Compound; Space group; System; Theory; Remark; Result; measured
calcium telluride; F-43m; -; r²SCAN+rVV10; -; "crystallographic density D_x 3.19 g/cm³; cohesive energy per atom 3.96 eV/atom"; "CaTe (B1, Fm-3m): density 4.33 g/cm³; CaTe (Fm-3m): cohesive energy 662 kJ/mol (heats of formation)"
PbBi2S4; Pnma; -; r²SCAN+rVV10; -; "hole effective mass along c 0.38 m0; b-axis hole mass m_h,b 0.82 m0; m*_h,a 1.9 m0"; -
TiAgB; R3m; -; DFT-r2SCAN; -; "volume-specific absorption cross-section σ_abs/V of a small sphere in H₂O (400–700 nm) 20 μm²/μm³; volume-specific absorption cross-section σ_abs/V of a small sphere in H₂O (700–1350 nm) 3.7 μm²/μm³"; -
ZnAg3; Pmmm; -; SevenNet-0 (machine-learned potential); -; lowest zone-centre optic mode frequency (negative when imaginary) 52.82 1/cm; -
TiTe2 (0001) [P-3m1]/Sr3GaN3 (0001) [P63/m] junction; -; -; r²SCAN+rVV10; -; "smallest cross-interface atomic separation 3.34 Å; interface dipole 1.60 eV"; -
C2H9CoNO7P2; P-1; -; r²SCAN+U+rVV10; -; net magnetization 0.00 Bohr magnetons per atom; -
Fr2ThI6; Fm-3m; -; r²SCAN+rVV10; -; "ΔE_hull 0.0 meV per atom; crystallographic density D_x 5.54 g/cm³; SOC-corrected formation energy -1.613 eV/atom"; -
Ni2Pd4Cu3In3; P3m1; at p = 6 GPa; DFT-r2SCAN; -; "lattice parameter a 4.313 Å; length of lattice vector c 10.56 Å; crystallographic density D_x 10.52 g/cm³; average distance from each atom to its closest neighbor 2.556 Å; shortest center-to-vertex distance in the Pd coordination polyhedron 2.549 Å; longest center-to-vertex distance in the Pd coordination polyhedron 3.195 Å"; -
Zr2InN; R-3m; -; DFT-r2SCAN; -; maximum ρλ over the transport axes 17.8 ×10⁻¹⁶ Ω m²; -
Tl3Bi2ScTe6; C2/m; -; r²SCAN+rVV10; -; "Sc–Te nearest-neighbor distance 2.97 Å; Bi–Te nearest-neighbor distance 3.13 Å; Tl–Te nearest-neighbor distance 3.36 Å"; -
NdPd2Si; Pnma; -; DFT-r2SCAN; -; "average Bader volume per Nd atom 18.7 Å3; average Bader volume per Pd atom 19.9 Å3; average Bader volume per Si atom 15.4 Å3"; -
RbH4Cl; Pmmn; -; r²SCAN shifted to the HSE06 gap; -; "lowest photon energy with direct absorption coefficient α_dir ≥ 1 μm⁻¹ 6.60 eV; calculated absorption edge offset above E_g 0.05 eV; lowest photon energy with direct absorption coefficient α_dir ≥ 10 μm⁻¹ 6.83 eV; direct absorption coefficient at 589 nm 0.00 per μm; ideal solar cell efficiency for a 0.5 μm thick absorber with direct absorption only 0.0 %"; -
Ni16GeP5; P-1; -; DFT-r2SCAN; -; cell volume per atom 10.7 Å³/atom; -
NdThGeTaO8; I-4; (001) slab, against: SiC; HSE06, as a correction to r²SCAN; 4f levels left out; "surface ionization potential from the HSE06 hybrid functional 8.10 eV; E_vac − E_C (HSE06) 2.20 eV"; -
NaCePuCl6; P42nm; -; r²SCAN+U; -; "E_VBM − E_VBM(opposite spin) 4.48 eV; energy separation between the spin-up and spin-down conduction band minima 1.23 eV"; -
SrCa2Ge6; P6/mmm; -; DFT-r2SCAN; -; cell volume per atom 24.0 Å³/atom; -